At the r2SCAN+U level, Co2O(PO4) (space group I4_1/amd) shows a plasma frequency of 0.93 eV, a root-mean-square Fermi velocity of 1.95 ×10⁵ m/s, a figure of merit ρ0λ of 117 ×10⁻¹⁶ Ω m², an ωp,min of 0.85 eV, a largest principal plasma frequency of 1.08 eV and a resistivity × MFP along the best axis of 99.1 ×10⁻¹⁶ Ω m². According to r2SCAN meta-GGA, Dy3ONS2 (space group C2/m) has a me*[010] of 0.43 m_0, an electron mass 3° off the c-axis of 2.3 m_0 and an effective electron mass at 3° to the a* axis of 5.8 m_0. At the TM level, Sb5Se8 (001) (space group F-43m) (5.8 Å film) shows a WF of 4.65 eV. According to r2SCAN+rVV10, Bi2Ge3Te6 (space group R3m) has a plasma frequency of 0.80 eV, a root-mean-square Fermi velocity of 2.80 ×10⁵ m/s, a figure of merit ρ0λ of 232 ×10⁻¹⁶ Ω m², an ωp,min of 0.73 eV, a largest principal plasma frequency of 0.83 eV and a resistivity × MFP along the best axis of 213 ×10⁻¹⁶ Ω m². At the r2SCAN shifted to the HSE06 gap level, HoErAg2Se4 (space group Cmm2) shows a refractive index in the long-wavelength limit of 2.75, a high-frequency dielectric constant of 7.56, a 589 nm refractive index of 3.05, a birefringence in the long-wavelength limit of 0.075, a birefringence at a wavelength of 589 nm of 0.045 and an energy at which direct absorption first reaches 1 per micrometre of 2.36 eV. At the DFT (PBEsol) level, Na4C4P3N (space group Amm2) shows a volume of 20.1 Å³/atom. According to r2SCAN+rVV10 with HSE06 band edges, a Mg vacancy (V(Mg)) in Rb2Mg5As4 (space group Cmcm) (site 4c at 0 0.01 0.25, in the growth that favours it most) has an E_form (EF at midgap) of 1.31 eV. According to HSE06+D3(BJ), C4H11NO2 (space group P2_1/c) (at 3 GPa) has a calculated minimum direct band gap of 7.202 eV and an orientationally averaged effective hole mass (harmonic average) of 1.260 m_0.